DFT results

ScNi2Al3 (P6/mmm, hexagonal) | r2SCAN | unit cell volume (Z = 3): 265.9 Å³
NaV2O5 (Pmmn, orthorhombic) | r2SCAN | unit cell volume: 194.1 Å³ | number of formula units Z: 2
Li4Cr5O12 (P-3, trigonal) | PBE+U | unit cell volume (Z = 1): 203.7 Å³
In2NBi (P4/nmm, tetragonal) | PBEsol | unit cell volume: 172.0 Å³ | number of formula units Z: 2
Y5C2As4 (C2/m, monoclinic) | r2SCAN+rVV10 | unit cell volume: 477.4 Å³ | number of formula units Z: 2
gold (Im-3m, cubic) | EAM (force field) | unit cell volume: 33.91 Å³ | number of atoms in the cell: 2 | volume per atom: 16.96 Å³
La2Pt2SbP (P3m1) | AM05 | unit cell volume: 136.0 Å³ | number of atoms in the cell: 6
Sr3P2O (P4/mbm, tetragonal) | r2SCAN+rVV10 | unit cell volume: 269.5 Å³ | number of atoms in the cell: 12
TaRu3 (Pm-3m, cubic) | PBEsol | unit cell volume: 57.24 Å³ | number of atoms in the cell: 4 | volume per atom: 14.31 Å³
GaZrO4 (I4/mcm, tetragonal) | r2SCAN | unit cell volume (Z = 4): 257.5 Å³
ZrRhAl5 (P4/mmm, tetragonal) | PBEsol | unit cell volume: 116.9 Å³ | number of formula units Z: 1
Ni3Sn-type LaAl3 (P63/mmc) | r2SCAN | unit cell volume: 179.0 Å³ | number of formula units Z: 2
LuVO3 (R-3, rhombohedral) | r2SCAN | unit cell volume (hexagonal axes): 353.4 Å³ | number of atoms in the cell: 30 | volume per atom: 11.78 Å³
Tl3BiSc2Se6 (C2/m, monoclinic) | r2SCAN+rVV10 | unit cell volume: 647.5 Å³ | number of atoms in the cell: 24
bismuth niobate (Cm, monoclinic) | MACE-MPA-0 (machine-learned potential) | unit cell volume (12 atoms): 197.1 Å³
ZnGaAlGeAs4 (I-4) | r2SCAN | unit cell volume: 362.9 Å³ | number of atoms in the cell: 16